Simulation summary

## MgRh₂PtB (No. 123)
hybrid DFT (HSE06) results
cell volume V (5 atoms): 68.07 Å³

## cesium hexafluorogermanate (No. 225)
DFT (r2SCAN) results
unit cell volume: 718.6 Å³
number of formula units Z: 4

## K₂NbRuO₆ (No. 225)
r2SCAN-L results
unit cell volume (40 atoms): 491.0 Å³

## BiSbGeO₅ (No. 8)
r2SCAN+SOC results
conventional cell volume (32 atoms): 467.5 Å³

## Au₂ClBr (No. 156)
DFT-PBE results
volume of the unit cell (12 atoms): 336.0 Å³

## Co (Fm-3m)
DFT-PBEsol results
cell volume V: 41.60 Å³
number of atoms in the cell: 4

## ScGaF₆ (No. 225)
DFT (LDA) results
unit cell volume (32 atoms): 461.0 Å³

## Rb2PaTaO6 (P63/mmc)
DFT (r2SCAN) results
cell volume V: 637.6 Å³
number of formula units Z: 4
volume per atom: 15.94 Å³